crystal, space group, system, method, remark, result
RaSr2CoO5, "I4/mcm, tetragonal", -, r2SCAN+U, -, mean Bader charge on radium atoms 1.60 e; mean Bader charge on strontium atoms 1.59 e; mean Bader charge on cobalt atoms 1.64 e; mean Bader charge on oxygen atoms -1.28 e
Ba2CaS3(100) surface, "Immm, orthorhombic", 8.6 Å thick film, HSE06 hybrid DFT, -, calculated lowest direct bandgap 3.128 eV
CrMn2Ru, "Fm-3m, cubic", -, r2SCAN meta-GGA, -, magnetic moment 1.02 μ_B/atom
Co2(SeO3)F2, "Pnma, orthorhombic", 600 K, r2SCAN+U, -, cubic force at classical thermal amplitudes (% of harmonic) 24; percentage contribution of four-phonon processes to the scattering of heat-carrying phonons 11; percent of lattice heat conduction due to interband phonon tunneling 23
TlCuHfTe2Se, "Cmcm, orthorhombic", -, r2SCAN+rVV10, -, Vzz at the Hf nucleus -7.74 ×10²¹ V/m²; asymmetry parameter η of the Hf EFG tensor 0.12; abs(CQ) for Hf 630 MHz; frequency of the uppermost Hf NQR line 135 MHz; Vzz at the Te nucleus 7.46 ×10²¹ V/m²; asymmetry parameter η of the Te EFG tensor 0.02
BaSi4O9, "P-6c2, hexagonal", -, r2SCAN meta-GGA, -, vibrational free energy F_vib at T = 50 K 96 meV atom⁻¹; vibrational free energy F_vib at T = 100 K 95 meV atom⁻¹; vibrational free energy F_vib at T = 200 K 89 meV atom⁻¹; vibrational free energy F_vib at T = 298 K 77 meV atom⁻¹; vibrational free energy F_vib at T = 600 K 10 meV atom⁻¹; vibrational free energy F_vib at T = 1000 K -130 meV atom⁻¹
SrBi2MgSe5, "Pnma, orthorhombic", non-spin-polarized, r2SCAN meta-GGA, -, calculated Eg^dir 1.64 eV
Mg6RuGa2, "P-62m, hexagonal", -, r2SCAN meta-GGA, -, "Drude plasma energy ħΩ_p 4.68 eV; vF,rms 7.86 ×10⁵ m/s; bulk resistivity × electron mean free path 18.9 ×10⁻¹⁶ Ω m²; minimum plasma frequency 3.87 eV; ωp,max 5.98 eV; resistivity × MFP along the best axis 12.6 ×10⁻¹⁶ Ω m²"
CrFe2Pd8, "C2/m, monoclinic", -, r2SCAN meta-GGA, -, Cr 3d orbital occupancy per atom 4.8; band center ε_3d − EF of occupied Cr states -1.86 eV; Fe 3d orbital occupancy per atom 6.4; band center ε_3d − EF of occupied Fe states -3.98 eV; Pd 4d orbital occupancy per atom 9.3; band center ε_4d − EF of occupied Pd states -2.97 eV
Fe0.73Mo0.05B0.22 metallic glass, -, -, r2SCAN meta-GGA, a learned potential made the glass, gravimetric density 7.470 g/cm^3; mean coordination 12.2; mean nearest-neighbour bond distance 2.482 Å; formation energy E_f 0.037 eV/atom
TaMo, "P21/m, monoclinic", -, r2SCAN meta-GGA, -, imaginary part of the interband dielectric function at 3 eV 22; imaginary part of the interband dielectric function at 5 eV 19
a-In0.74Si0.18Sn0.08O1.63, -, -, r2SCAN+rVV10, a learned potential made the glass; this method failed its lab check; its conductivities tend to be low, thermal conductivity at room temperature from Allen-Feldman theory 0.705 W m⁻¹ K⁻¹; thermal diffusivity D at room temperature 0.294 mm²/s
"a-HfLaSiOxNy (Hf:La:Si = 70:23:7, O:N = 57:43)", -, -, r2SCAN+rVV10, a learned potential made the glass, mean Z*_Hf 4.65 e; mean Z*_La 4.27 e; mean Z*_N -3.19 e; mean Z*_O -2.65 e; mean Z*_Si 3.27 e
BaMnGe2Cl8, "P-1, triclinic", -, r2SCAN+U+rVV10, -, E_form -1.53 eV/atom
MnOs6Ga, "P-6m2, hexagonal", -, DFT-LDA, -, incompressibility 379 GPa
ScPt2Ga7, I4/mmm, -, r2SCAN meta-GGA, -, shortest Pt–Ga bond length 2.51 Å; minimum Ga–Ga interatomic distance 2.88 Å; shortest Sc–Ga bond length 2.88 Å
As6S2Te7, "C2/m, monoclinic", -, DFT-LDA, doubtful: it includes the strain energy of another functional's geometry, E_form -0.05 eV/atom
Mg3RuPd2Ga3, "P-62m, hexagonal", -, r2SCAN meta-GGA, -, Vzz at the Mg nucleus 0.44 ×10²¹ V/m²; asymmetry parameter η of the Mg EFG tensor 0.93; abs(CQ) for Mg 2.11 MHz; frequency of the uppermost Mg NQR line 0.564 MHz; Vzz at the Ru nucleus 0.51 ×10²¹ V/m²; asymmetry parameter η of the Ru EFG tensor 0.00
LiURuO6, P-31c, -, r2SCAN meta-GGA, -, O 2p orbital occupancy per atom 4.7; normalized first moment of the occupied O 2p projected density of states about the VBM -2.84 eV
ScCu4Au, "F-43m, cubic", -, r2SCAN meta-GGA, -, minimum Cu–Cu interatomic distance 2.44 Å; shortest Cu–Au bond length 2.86 Å; shortest Sc–Cu bond length 2.86 Å
Hf2PdIr, Fm-3m, -, HSE06 hybrid DFT, doubtful, Fermi velocity averaged over the Fermi surface 5.249 10⁵ m/s
RhPtAl2, "Cmmm, orthorhombic", "neutral rhodium on the platinum site, 32-atom supercell", DFT (PBEsol), -, DOS within ~0.4 eV of EF 0.305 states/eV per atom
NaPd6Zn2, "P42/mnm, tetragonal", -, r2SCAN meta-GGA, -, G 40 GPa; Young's modulus E 107 GPa
chalcopyrite lithium aluminum telluride, -, "magnesium substitutional on aluminum, in the growth environment that most promotes this defect", r2SCAN+rVV10 with HSE06 band edges, further charges may be stable, formation energy (EF = Eg/2) 0.05 eV